Computed values

crystal, symmetry, system, method, remark, result
FeOF, #14, -, r2SCAN+U, -, calculated minimum vertical gap between the valence and conduction bands 2.91 eV
BiNi2LaAs, #129, -, "PBEsol+DMFT at 600 K with a fixed double counting, paramagnetic", -, DMFT bandgap E_g in the PM phase 0.0 eV; correlation-induced mass enhancement calculated with DMFT 1.2; γ_DMFT per f.u. 4.8 mJ/(mol K²); largest single-axis instantaneous local moment from dynamical mean-field theory 0.99 μ_B; largest long-lived local moment along one axis in paramagnetic DMFT 0.1 μ_B
Pd3Sr, #221, (221) slab, GGA-PBE, -, E_vac − E_F 3.6 eV
AlSbO4, #65, -, r²SCAN, -, electron effective mass m* 0.32 mₑ
SrHgI, R-3m, -, r²SCAN, -, formation energy from the elements -1.2 eV atom⁻¹
GeHfO3, I4/m, -, GGA-PBE, doubtful, direction-averaged hole mass m_h (harmonic mean) 1.475 mₑ
"magnesium-doped AlSb with a dopant concentration of 10^17.6 cm⁻³, annealed at 450 °C after growth at 450 °C, an anion share of 0.5 and a hydrogen partial pressure of 10^−1 bar", -, -, r2SCAN, -, log₁₀ of the hole density in cm⁻³ 17.53; supersaturation of the dopant -0.351 eV
CsYNb2O7, Amm2, -, r²SCAN, -, density 5.05 g cm⁻³; cohesive energy (E_coh) 6.44 eV atom⁻¹
Cs3PO2S2, #62, -, r2SCAN+rVV10, -, density 3.91 g cm⁻³; formation energy with respect to competing phases 23 meV/atom; cohesive energy (E_coh) 4.05 eV atom⁻¹
D022 TiAl3, I4/mmm, at 3 GPa, rVV10, without LO-TO splitting, highest optical phonon frequency at Γ 364 cm-1
ZnRb2O2, #139, "gap: HSE06, wavelength: 291, thickness: 500", r2SCAN+rVV10, -, calculated Kane parameter E_p for the transition across the lowest direct bandgap 0.00 eV
LiZnN, F-43m, -, DFT-LDA, without LO-TO splitting, highest optical phonon frequency at Γ 497 cm-1
PdCs2H2, #139, -, r²SCAN, -, density 4.60 g cm⁻³; formation energy with respect to competing phases -10 meV/atom; cohesive energy (E_coh) 2.33 eV atom⁻¹
LiLaBi2, P4/nmm, -, r²SCAN, -, formation energy from the elements -0.9 eV atom⁻¹
VKF3, #166, -, PBE0, -, calculated minimum vertical gap between the valence and conduction bands 4.24 eV; density 3.29 g cm⁻³
ZrBeC, P63/mmc, -, r²SCAN, -, calculated E_gap 0.0 eV
MoAs, -, "thin film exposing the (001) face, t ≈ 10 Å, outermost Mo atoms replaced with Fe", GGA-PBE, -, E_vac − E_F 4.0 eV
SrIn3, P63/mmc, -, r²SCAN, -, α_sol (flat surface) 29 %; localised surface plasmon Q factor (−ε_1/ε_2) for 300 nm light 0.95; reflectance at 300 nm 60 %; visible light transmittance of a film 10 nm thick 25 %
SrBr2O4, #70, -, r²SCAN, -, net magnetic moment μ 0.0 μB per atom
PbEu, #123, -, r²SCAN, -, compression modulus 39 GPa
Fe5Ru4Ge3, I4/mmm, -, r²SCAN, -, density 9.76 g cm⁻³; formation energy with respect to competing phases 18 meV/atom; cohesive energy (E_coh) 5.18 eV atom⁻¹; DOS(E_F) 0.52 per eV per atom
VTiAs2, #164, "j: 0.35, double counting: fixed, kelvin: 600", "PBEsol+DMFT at 600 K with J = 0.35 eV and a fixed double counting, paramagnetic", -, DMFT bandgap E_g in the PM phase 0.0 eV; correlation-induced mass enhancement calculated with DMFT 1.5; γ_DMFT per f.u. 13.3 mJ/(mol K²); largest long-lived local moment along one axis in paramagnetic DMFT 0.6 μ_B; largest single-axis instantaneous local moment from dynamical mean-field theory 1.87 μ_B
B2NP, P3m1, at 4.5 GPa, r²SCAN, -, a-axis lattice constant 2.870 Å; cell parameter along the c axis 4.832 Å; density 3.209 g cm⁻³; mean nearest-neighbor separation 1.687 Å; shortest bond length from N to its first coordination sphere 1.592 Å; maximum first-shell N–neighbour separation r_max 1.728 Å
FePd2Be3, P4/mmm, -, r²SCAN, -, "maximum magnetic moment on an individual atom 2.49 μ_B; spontaneous magnetization 0.41 T; magnitude of the spin polarisation P at the Fermi energy 1 %; lowest energy among non-FM spin configurations, referenced to FM 23.6 meV per magnetic atom"